LaTi$_{0.75}$Rh$_{0.25}$O$_{3}$ [Pnma], random solid solution by r²SCAN+U -> mean sizes of spin moments in atomic spheres (Ti) 0.32 μB, mean sizes of spin moments in atomic spheres (Rh) 1.01 μB
Hf$_{3}$P$_{4}$ [Pnma] by r²SCAN+rVV10 -> formation energy -1.06 eV per atom
NaPd3S4 [Pm-3n], (100) surface by DFT-r2SCAN -> work function 4.78 eV
β-silicon nitride [P6$_{3}$/m], Vac$_{\mathrm{N}}$ center, Wyckoff 2c, x = 1/3, y = 2/3, z = 0.25 by r²SCAN with HSE06 band edges (remark: further charges may be stable) -> zero phonon line (electron capture at charge +1) 2.90 eV, relaxation energy (electron capture at charge +1) 1.13 eV, mean phonon energy (electron capture at charge +1) 72 meV, lower bound on the Huang Rhys factor (electron capture at charge +1) 15.8, classical barrier to nonradiative capture (electron capture at charge +1) 0.70 eV, emission peak if radiative (electron capture at charge +1) 1.77 eV
Ti$_{5}$FeIr$_{6}$ [Immm] by r²SCAN with spin–orbit coupling -> spin magnetisation 0.13 T
magnesium diselenite (MgSe$_{2}$O$_{5}$) [Pbcn] by DFT-r2SCAN -> density 4.06 g/cm³, cohesive energy 4.04 eV/atom
CdAl$_{4}$Sb$_{4}$S [R3m] by r²SCAN+rVV10 and r²SCAN -> strongest Raman line 323 cm-1, strongest Raman line percent of area 18, strongest Raman line efficiency 780 ×10⁻⁹ per cm per sr, total Raman efficiency 4400 ×10⁻⁹ per cm per sr, mean electronic permittivity 9.19
CaBi6V4O20 [P-1], Mo on V's site, site 2i at 0.06 0.27 0.76 by r²SCAN with HSE06 band edges -> unpaired electrons (charge +1) 0.00, unpaired electrons (charge 0) 1, unpaired electrons (charge -1) 0.00
Y$_{2}$ZrCo$_{2}$ [Immm] by DFT-r2SCAN -> field gradient Vzz (Co) -3.06 ×10²¹ V/m², field gradient's asymmetry (Co) 0.38, quadrupole coupling size (Co) 31.0 MHz, highest NQR line (Co) 6.55 MHz
C$_{24}$H$_{36}$N$_{10}$Ni [P$\bar{1}$] by DFT-HSE06 -> calculated least direct gap 3.77 eV, calculated band gap with spin-orbit coupling 3.68 eV
famatinite Cu$_{3}$SbS$_{4}$, neutral Vac$_{\mathrm{Cu}}$ center, 2a position, fractional coordinates 0, 0, 0, copper-rich environment by DFT-r2SCAN -> unrelaxed formation energy 0.79 eV, change of net moment 0.0 μB
ordered AuAlSe$_{1.5}$S$_{0.5}$ [C2] by DFT-r2SCAN -> formation energy -0.63 eV per atom